Simulation summary

When Be2B2O5 (space group Cc) is calculated with DFT (r2SCAN), the magnetic moment per formula unit is 0.00 μB. When RbBiS2 (space group R-3m) is calculated with DFT (r2SCAN), the magnetic moment is 0.00 μB per formula unit. When LiRbF2 (space group I-42d, No. 122) is calculated with r²SCAN+rVV10, the net magnetic moment is 0.00 μB per formula unit. When U2RaFr2O7 (space group I4/mmm, No. 139) is calculated with r²SCAN+U, the total magnetic moment per formula unit is 0.00 μB. We ran DFT (LDA) on Mn2Na2AsSb (space group P4mm, No. 99) and found that its total spin moment per formula unit is 0.00 μB. When Nb3LiO8 (space group P-62m, No. 189) is calculated with hybrid DFT (HSE06), the net moment is 0.00 μB/formula unit. When BaV2O2F8 (space group P622) is calculated with hybrid DFT (HSE06), the magnetic moment is 0.00 μB/formula unit. When Ru3ThB2 (space group P6/mmm, No. 191) is calculated with DFT (r2SCAN), the magnetic moment is 0.00 μB per formula unit. We ran r²SCAN+rVV10 on K2WO3F4 (space group Cmc21, No. 36) and found that its total spin moment is 0.00 μB per formula unit. When CrFCl2 (space group Immm) is calculated with hybrid DFT (HSE06) (remark: other calculations of this phase find no net moment), the total spin moment per formula unit is 3.0 μB. When MnSiN2 (space group I-42d, No. 122) is calculated with DFT (r2SCAN), the net moment per formula unit is 0.00 μB. We ran DFT (r2SCAN) on Al16Ti7TaO40 (space group Fmm2) (remark: the magnetic order is undecided) and found that its magnetic moment is 1.00 μB/formula unit.